compound & symmetry & method & atomic volume [Å3/atom] \\
\hline
Y6Co2Sn & Immm & r²SCAN & 25.8 \\
monoclinic Hf2MgS4 & P2/m & r²SCAN & 19.6 \\
trigonal AlYN2 & P3m1 & MACE-MPA-0 (machine-learned potential) & 14.4 \\
V5CoB12 & P6/mmm & r²SCAN & 7.8 \\